DFT results

Formula  Space group  System  Functional  Remark  Substitution energy [eV]
HgAt2  P42/nmc  In substituting for Hg, 1 in 8  SCAN+rVV10  doubtful: it includes the strain energy of another functional's geometry  -0.1
Ba2YO3F  P4/nmm  calcium-on-barium substitution (5-fold site), 1/8 substitution  PET-OMat-S (machine-learned potential)  -  0.1
PbCdSe2  C2/m  Al substituting for Pb (site 1 of 2), 1 in 12  rev-vdW-DF2  doubtful: it includes the strain energy of another functional's geometry  0.2
Rb2CdGe  Cmcm  arsenic-on-germanium substitution, 1/8 substitution  HSE06  doubtful  -0.8
CaC6  P63/mmc  lanthanum-on-calcium substitution, 1/8 substitution  r²SCAN  doubtful  -0.4
Sc2BiSe  R-3m  indium-on-scandium substitution, 1/14 substitution  vdW-DF2  doubtful: it includes the strain energy of another functional's geometry  1.7
rock-salt InSe  Fm-3m  lutetium-on-indium substitution, 1/16 substitution  PBEsol  doubtful  -2.6
LaAu2ZnGa  I-4m2  silver-on-gold substitution, 1/10 substitution  GAM  doubtful: it includes the strain energy of another functional's geometry  0.6
Hf3Sn2S3Se7  P3m1  chlorine-on-sulfur substitution (site 2 of 3), 1/9 substitution  r2SCAN+D3(BJ)-ATM  -  0.2
PdPbF6  R-3  bromine-on-fluorine substitution, 1/24 substitution  SevenNet-0 (machine-learned potential)  -  1.7
ordered GaTe0.375S0.625  P1  bromine-on-sulfur substitution (site 4 of 5), 1/10 substitution  PET-OMat-S+D3(BJ) (machine-learned potential)  -  0.6
L21 NbNi2Ga  -  hafnium-on-niobium substitution, 1/8 substitution  PBEsol  -  -0.9